{"formula": "Ni3Ti3Te2O16", "sg": "Cm", "xc": "r²SCAN+U and HSE06", "second-order elastic constant C11 [GPa]": 182, "second-order elastic constant C12 [GPa]": 73.0, "second-order elastic constant C13 [GPa]": 80.6, "second-order elastic constant C22 [GPa]": 243, "second-order elastic constant C23 [GPa]": 81.4, "second-order elastic constant C33 [GPa]": 219}
{"formula": "La₂ZnS₄", "sg": "#62", "xc": "r²SCAN+rVV10", "second-order elastic constant C11 [GPa]": 67.5, "second-order elastic constant C12 [GPa]": 53.9, "second-order elastic constant C13 [GPa]": 45.3, "second-order elastic constant C22 [GPa]": 96.4, "second-order elastic constant C23 [GPa]": 52.2, "second-order elastic constant C33 [GPa]": 88.7}
{"formula": "La₄PtTeSe₂", "sg": "#10", "xc": "r²SCAN+rVV10", "second-order elastic constant C11 [GPa]": 99.4, "second-order elastic constant C12 [GPa]": 42.6, "second-order elastic constant C13 [GPa]": 49.3, "second-order elastic constant C22 [GPa]": 111, "second-order elastic constant C23 [GPa]": 54.3, "second-order elastic constant C33 [GPa]": 94.5}
{"formula": "Sr2Ca4Sb3F2", "sg": "I4/mmm", "xc": "r²SCAN+rVV10", "second-order elastic constant C11 [GPa]": 79.4, "second-order elastic constant C12 [GPa]": 33.7, "second-order elastic constant C13 [GPa]": 25.0, "second-order elastic constant C33 [GPa]": 98.2, "second-order elastic constant C44 [GPa]": 26.8, "second-order elastic constant C66 [GPa]": 38.5}
{"formula": "MnPd₄Au", "sg": "#65", "xc": "r²SCAN", "second-order elastic constant C11 [GPa]": 202, "second-order elastic constant C12 [GPa]": 146, "second-order elastic constant C13 [GPa]": 141, "second-order elastic constant C22 [GPa]": 208, "second-order elastic constant C23 [GPa]": 149, "second-order elastic constant C33 [GPa]": 201}
{"formula": "ordered TiIn₀.₇₅Ga₀.₂₅", "sg": "#123", "xc": "r²SCAN", "second-order elastic constant C11 [GPa]": 197, "second-order elastic constant C12 [GPa]": 52.2, "second-order elastic constant C13 [GPa]": 66.5, "second-order elastic constant C33 [GPa]": 161, "second-order elastic constant C44 [GPa]": 82.9, "second-order elastic constant C66 [GPa]": 39.5}
{"formula": "ScHfCoSi₂", "sg": "#12", "xc": "r²SCAN", "second-order elastic constant C46 [GPa]": 1.9}
{"formula": "BaAg3As2", "sg": "C2/m", "xc": "r²SCAN", "second-order elastic constant C11 [GPa]": 102, "second-order elastic constant C12 [GPa]": 45.5, "second-order elastic constant C13 [GPa]": 51.9, "second-order elastic constant C22 [GPa]": 97.9, "second-order elastic constant C23 [GPa]": 42.9, "second-order elastic constant C33 [GPa]": 88.0}
{"formula": "TiMoN", "sg": "#129", "xc": "r²SCAN", "second-order elastic constant C11 [GPa]": 455, "second-order elastic constant C12 [GPa]": 103, "second-order elastic constant C13 [GPa]": 188, "second-order elastic constant C33 [GPa]": 491, "second-order elastic constant C44 [GPa]": 112, "second-order elastic constant C66 [GPa]": 159}
{"formula": "La₂YZrAs₄", "sg": "#10", "xc": "r²SCAN+rVV10", "second-order elastic constant C44 [GPa]": 73.8, "second-order elastic constant C55 [GPa]": 73.7, "second-order elastic constant C66 [GPa]": 54.8, "second-order elastic constant C15 [GPa]": -24.8, "second-order elastic constant C25 [GPa]": 25.3, "second-order elastic constant C35 [GPa]": -0.6}
{"formula": "V₄GePN₂", "sg": "#187", "xc": "r²SCAN", "second-order elastic constant C11 [GPa]": 240, "second-order elastic constant C12 [GPa]": 100, "second-order elastic constant C13 [GPa]": 111, "second-order elastic constant C33 [GPa]": 302, "second-order elastic constant C44 [GPa]": 119}
{"formula": "MnSb₃(PO₄)₆", "sg": "#1", "xc": "r²SCAN+U", "second-order elastic constant C45 [GPa]": -5.8, "second-order elastic constant C46 [GPa]": -6.3, "second-order elastic constant C56 [GPa]": -6.1}
{"formula": "LiGeTe₂", "sg": "#2", "xc": "r²SCAN+rVV10", "second-order elastic constant C44 [GPa]": 18.3, "second-order elastic constant C55 [GPa]": 14.0, "second-order elastic constant C66 [GPa]": 12.7, "second-order elastic constant C14 [GPa]": -1.3, "second-order elastic constant C15 [GPa]": 0.1, "second-order elastic constant C16 [GPa]": -2.4}
{"formula": "Ba₂In₃Ga₄Sn", "sg": "#115", "xc": "r²SCAN", "second-order elastic constant C11 [GPa]": 63.4, "second-order elastic constant C12 [GPa]": 41.9, "second-order elastic constant C13 [GPa]": 31.0, "second-order elastic constant C33 [GPa]": 80.9, "second-order elastic constant C44 [GPa]": 34.3, "second-order elastic constant C66 [GPa]": 25.1}
{"formula": "In₂SnO₅", "sg": "#63", "xc": "r²SCAN", "second-order elastic constant C11 [GPa]": 231, "second-order elastic constant C12 [GPa]": 123, "second-order elastic constant C13 [GPa]": 120, "second-order elastic constant C22 [GPa]": 267, "second-order elastic constant C23 [GPa]": 98.9, "second-order elastic constant C33 [GPa]": 267}
{"formula": "CrFe2Ir", "sg": "I-4m2", "xc": "r²SCAN", "second-order elastic constant C11 [GPa]": 231, "second-order elastic constant C12 [GPa]": 162, "second-order elastic constant C13 [GPa]": 135, "second-order elastic constant C33 [GPa]": 274, "second-order elastic constant C44 [GPa]": 107, "second-order elastic constant C66 [GPa]": 131}